r²SCAN gives hexagonal HoRe$_{2}$ intermetallic (P6$_{3}$/mmc) a plasma frequency of 3.99 eV, a root-mean-square Fermi velocity of 4.02 ×10⁵ m/s, an interconnect figure of merit ρλ of 13.6 ×10⁻¹⁶ Ω m², a minimum plasma energy ħω_p of 3.89 eV, a largest principal plasma frequency of 4.19 eV and a ρλ product along the best axis of 11.9 ×10⁻¹⁶ Ω m².
r²SCAN gives NiRu5Ga6 (Immm) a plasma frequency of 4.99 eV, a root-mean-square Fermi velocity of 5.30 ×10⁵ m/s, an interconnect figure of merit ρλ of 11.4 ×10⁻¹⁶ Ω m², a minimum plasma energy ħω_p of 4.61 eV, a largest principal plasma frequency of 5.46 eV and a ρλ product along the best axis of 10.2 ×10⁻¹⁶ Ω m².
r²SCAN predicts that Pd7InBi2Sb2 (C2/m) has a plasma frequency of 4.18 eV, a root-mean-square Fermi velocity of 6.02 ×10⁵ m/s, an interconnect figure of merit ρλ of 18.4 ×10⁻¹⁶ Ω m², a minimum plasma energy ħω_p of 2.39 eV, a largest principal plasma frequency of 4.94 eV and a ρλ product along the best axis of 13.8 ×10⁻¹⁶ Ω m².
r²SCAN predicts that MgRuB4 (Pbam) has a plasma frequency of 3.23 eV, a root-mean-square Fermi velocity of 3.66 ×10⁵ m/s, an interconnect figure of merit ρλ of 18.3 ×10⁻¹⁶ Ω m², a minimum plasma energy ħω_p of 2.01 eV, a largest principal plasma frequency of 4.47 eV and a ρλ product along the best axis of 9.41 ×10⁻¹⁶ Ω m².
r²SCAN predicts that tetragonal strontium palladium phosphide Sr$_{2}$Pd$_{4}$P$_{3}$ (I$\bar{4}$m2) has a plasma frequency of 3.27 eV, a root-mean-square Fermi velocity of 4.78 ×10⁵ m/s, an interconnect figure of merit ρλ of 22.8 ×10⁻¹⁶ Ω m², a minimum plasma energy ħω_p of 1.94 eV, a largest principal plasma frequency of 3.76 eV and a ρλ product along the best axis of 17.3 ×10⁻¹⁶ Ω m².
r²SCAN gives monoclinic Ti$_{8}$VBi$_{2}$ intermetallic (C2/m) a plasma frequency of 1.21 eV, a root-mean-square Fermi velocity of 1.37 ×10⁵ m/s, an interconnect figure of merit ρλ of 50.7 ×10⁻¹⁶ Ω m², a minimum plasma energy ħω_p of 1.08 eV, a largest principal plasma frequency of 1.38 eV and a ρλ product along the best axis of 41.6 ×10⁻¹⁶ Ω m².
r²SCAN gives La2MgAg3In4 (P-4m2) a plasma frequency of 4.35 eV, a root-mean-square Fermi velocity of 5.55 ×10⁵ m/s, an interconnect figure of merit ρλ of 15.8 ×10⁻¹⁶ Ω m², a minimum plasma energy ħω_p of 3.47 eV, a largest principal plasma frequency of 4.72 eV and a ρλ product along the best axis of 13.6 ×10⁻¹⁶ Ω m².
r²SCAN predicts that Sc2GaGe (P21/m) has a plasma frequency of 3.55 eV, a root-mean-square Fermi velocity of 3.86 ×10⁵ m/s, an interconnect figure of merit ρλ of 15.8 ×10⁻¹⁶ Ω m², a minimum plasma energy ħω_p of 2.18 eV, a largest principal plasma frequency of 4.96 eV and a ρλ product along the best axis of 8.22 ×10⁻¹⁶ Ω m².
r²SCAN gives V5SiC2 (I4/mcm) a plasma frequency of 3.35 eV, a root-mean-square Fermi velocity of 3.44 ×10⁵ m/s, an interconnect figure of merit ρλ of 15.8 ×10⁻¹⁶ Ω m², a minimum plasma energy ħω_p of 3.12 eV, a largest principal plasma frequency of 3.77 eV and a ρλ product along the best axis of 13.3 ×10⁻¹⁶ Ω m².
r²SCAN gives tetragonal yttrium nickel iridium germanide Y$_{2}$NiIr$_{3}$Ge$_{4}$ (P$\bar{4}$m2) a plasma frequency of 4.04 eV, a root-mean-square Fermi velocity of 4.93 ×10⁵ m/s, an interconnect figure of merit ρλ of 15.9 ×10⁻¹⁶ Ω m², a minimum plasma energy ħω_p of 2.23 eV, a largest principal plasma frequency of 4.69 eV and a ρλ product along the best axis of 11.9 ×10⁻¹⁶ Ω m².
r²SCAN gives tetragonal Zr$_{5}$Si$_{2}$As (I4/mcm) a plasma frequency of 2.45 eV, a root-mean-square Fermi velocity of 2.31 ×10⁵ m/s, an interconnect figure of merit ρλ of 21.1 ×10⁻¹⁶ Ω m², a minimum plasma energy ħω_p of 2.09 eV, a largest principal plasma frequency of 2.61 eV and a ρλ product along the best axis of 19.1 ×10⁻¹⁶ Ω m².
r²SCAN gives YAu3Zn2 (P63/mmc) a plasma frequency of 5.65 eV, a root-mean-square Fermi velocity of 7.85 ×10⁵ m/s, an interconnect figure of merit ρλ of 12.7 ×10⁻¹⁶ Ω m², a minimum plasma energy ħω_p of 5.59 eV, a largest principal plasma frequency of 5.76 eV and a ρλ product along the best axis of 11.8 ×10⁻¹⁶ Ω m².
r²SCAN+rVV10 gives orthorhombic tin tantalum sulfide SnTaS$_{3}$ (Pnma) a plasma frequency of 2.28 eV, a root-mean-square Fermi velocity of 3.36 ×10⁵ m/s, an interconnect figure of merit ρλ of 35.3 ×10⁻¹⁶ Ω m², a minimum plasma energy ħω_p of 0.91 eV, a largest principal plasma frequency of 3.64 eV and a ρλ product along the best axis of 14.6 ×10⁻¹⁶ Ω m².
r²SCAN gives Rh6SiB3 (P21/m) a plasma frequency of 2.60 eV, a root-mean-square Fermi velocity of 2.28 ×10⁵ m/s, an interconnect figure of merit ρλ of 18.5 ×10⁻¹⁶ Ω m², a minimum plasma energy ħω_p of 1.95 eV, a largest principal plasma frequency of 3.27 eV and a ρλ product along the best axis of 11.8 ×10⁻¹⁶ Ω m².
r²SCAN gives tetragonal magnesium iron iridium silicide Mg$_{2}$FeIr$_{5}$Si$_{2}$ (P4/mbm) a plasma frequency of 3.83 eV, a root-mean-square Fermi velocity of 5.79 ×10⁵ m/s, an interconnect figure of merit ρλ of 20.6 ×10⁻¹⁶ Ω m², a minimum plasma energy ħω_p of 2.21 eV, a largest principal plasma frequency of 5.84 eV and a ρλ product along the best axis of 9.15 ×10⁻¹⁶ Ω m².
r²SCAN gives tetragonal NiPt$_{4}$CuGa$_{2}$ intermetallic (P4/mmm) a plasma frequency of 4.39 eV, a root-mean-square Fermi velocity of 4.52 ×10⁵ m/s, an interconnect figure of merit ρλ of 13.6 ×10⁻¹⁶ Ω m², a minimum plasma energy ħω_p of 3.35 eV, a largest principal plasma frequency of 4.83 eV and a ρλ product along the best axis of 11.2 ×10⁻¹⁶ Ω m².
r²SCAN gives TaV4Ga3 (Immm) a plasma frequency of 2.54 eV, a root-mean-square Fermi velocity of 2.52 ×10⁵ m/s, an interconnect figure of merit ρλ of 21.4 ×10⁻¹⁶ Ω m², a minimum plasma energy ħω_p of 2.36 eV, a largest principal plasma frequency of 2.70 eV and a ρλ product along the best axis of 19.3 ×10⁻¹⁶ Ω m².
r²SCAN gives V12CrAl3 (Pmmm) a plasma frequency of 2.18 eV, a root-mean-square Fermi velocity of 1.83 ×10⁵ m/s, an interconnect figure of merit ρλ of 20.6 ×10⁻¹⁶ Ω m², a minimum plasma energy ħω_p of 1.96 eV, a largest principal plasma frequency of 2.32 eV and a ρλ product along the best axis of 18.2 ×10⁻¹⁶ Ω m².
r²SCAN predicts that rhombohedral LaCoIr$_{2}$Al$_{4}$ intermetallic (R$\bar{3}$m) has a plasma frequency of 3.89 eV, a root-mean-square Fermi velocity of 5.25 ×10⁵ m/s, an interconnect figure of merit ρλ of 18.2 ×10⁻¹⁶ Ω m², a minimum plasma energy ħω_p of 1.35 eV, a largest principal plasma frequency of 4.67 eV and a ρλ product along the best axis of 12.7 ×10⁻¹⁶ Ω m².
r²SCAN gives Pr5Sn3 (P63/mcm) a plasma frequency of 1.53 eV, a root-mean-square Fermi velocity of 2.01 ×10⁵ m/s, an interconnect figure of merit ρλ of 46.5 ×10⁻¹⁶ Ω m², a minimum plasma energy ħω_p of 1.49 eV, a largest principal plasma frequency of 1.59 eV and a ρλ product along the best axis of 38.6 ×10⁻¹⁶ Ω m².
r²SCAN+rVV10 gives cubic PdSnBi intermetallic (F$\bar{4}$3m) a plasma frequency of 6.85 eV, a root-mean-square Fermi velocity of 8.28 ×10⁵ m/s and an interconnect figure of merit ρλ of 9.43 ×10⁻¹⁶ Ω m².
r²SCAN gives Gd3Mg3PtGe2 (P-62m) a plasma frequency of 2.12 eV, a root-mean-square Fermi velocity of 2.91 ×10⁵ m/s, an interconnect figure of merit ρλ of 35.4 ×10⁻¹⁶ Ω m², a minimum plasma energy ħω_p of 1.68 eV, a largest principal plasma frequency of 2.80 eV and a ρλ product along the best axis of 23.1 ×10⁻¹⁶ Ω m².
r²SCAN predicts that TaIrB (Pmma) has a plasma frequency of 3.08 eV, a root-mean-square Fermi velocity of 3.52 ×10⁵ m/s, an interconnect figure of merit ρλ of 21.7 ×10⁻¹⁶ Ω m², a minimum plasma energy ħω_p of 1.73 eV, a largest principal plasma frequency of 4.48 eV and a ρλ product along the best axis of 12.1 ×10⁻¹⁶ Ω m².
r²SCAN predicts that Sc2Rh5B2As (P4/mbm) has a plasma frequency of 3.69 eV, a root-mean-square Fermi velocity of 5.48 ×10⁵ m/s, an interconnect figure of merit ρλ of 20.9 ×10⁻¹⁶ Ω m², a minimum plasma energy ħω_p of 1.96 eV, a largest principal plasma frequency of 5.77 eV and a ρλ product along the best axis of 8.82 ×10⁻¹⁶ Ω m².